monoclinic PbTi5 (P2/m, No. 10) by r²SCAN+SOC -> cell volume V 108.9 Å³, number of atoms in the cell 6
SrHgNb2O7 (Imma) by HSE06 -> cell volume 585.2 Å³, number of formula units Z 4
tetragonal WMnCu2Te5 (P-42_1m, No. 113) by r²SCAN+rVV10 -> cell volume 1008 Å³, number of formula units Z 4
tetragonal PbHfSc (P4/nmm, No. 129) by PBEsol -> cell volume (Z = 2) 140.0 Å³, volume per atom 23.33 Å³
tetragonal NbKO3 by r²SCAN+D3(BJ) -> cell volume V (5 atoms) 64.14 Å³, volume per atom 12.83 Å³
ScAlIn2O6 (R3) by MACE-MPA-0+D3(BJ) (machine-learned potential) -> unit cell volume (hexagonal axes) 341.4 Å³, number of atoms in the cell 30
cubic MgCu2O4 (Fd-3m, No. 227) by r2SCAN -> cell volume (Z = 8) 570.6 Å³
Ge (I-42d) by r2SCAN -> unit cell volume 249.2 Å³, number of atoms in the cell 12
Mg3Ga2O6 (R3m) by HSEsol -> volume of the unit cell (hexagonal axes, Z = 3) 356.6 Å³
tetragonal InCuTi2 (I4/mmm, No. 139) by r2SCAN -> volume of the unit cell 266.1 Å³, number of atoms in the cell 16, volume per atom 16.63 Å³
Sc5Rh4Ag (P4/mmm) by r2SCAN -> cell volume (Z = 1) 172.3 Å³
monoclinic ordered Ga0.75Al0.25N (Cm, No. 8) by PBEsol -> volume of the unit cell (16 atoms) 178.3 Å³
rhombohedral Ni3CoTaZr (R3m, No. 160) by r2SCAN -> cell volume V (hexagonal axes) 235.9 Å³, number of atoms in the cell 18
CuSO4·H2O (P-1) by r2SCAN -> cell volume (18 atoms) 177.3 Å³
tetragonal Al2Pt (I4/mmm, No. 139) by MACE-MPA-0 (machine-learned potential) -> cell volume 91.89 Å³, number of formula units Z 2
orthorhombic Al2W3Sc2Si2 (Pnma, No. 62) by r2SCAN -> cell volume V 585.0 Å³, number of atoms in the cell 36, volume per atom 16.25 Å³
orthorhombic AgCo3 (Pmmn, No. 59) by HSE12 -> volume of the unit cell 113.6 Å³, number of formula units Z 2
trigonal Mg3Si2Se6 (P-31c, No. 163) by r²SCAN+rVV10 -> cell volume 498.7 Å³, number of formula units Z 2
AlNb2MoW2 (C2/m) by SG4 -> unit cell volume (Z = 4) 385.1 Å³
A15 Nb3Ge (Pm-3n, No. 223) by PBE -> volume of the conventional unit cell (Z = 2) 137.6 Å³
orthorhombic HfSnO4 (Pmmm, No. 47) by MACE-MPA-0+D3(BJ) (machine-learned potential) -> unit-cell volume 150.1 Å³, number of formula units Z 2
tetragonal AlCuPt2 (P4/mmm, No. 123) by rev-vdW-DF2 -> cell volume V (Z = 1) 55.69 Å³
monoclinic Cu2Ag2Co3 (C2/m, No. 12) by EAM (force field) -> volume of the unit cell 187.1 Å³, number of atoms in the cell 14
orthorhombic GaAl3PAsSb2 (Amm2, No. 38) by r²SCAN+D4 -> cell volume V 400.2 Å³, number of atoms in the cell 16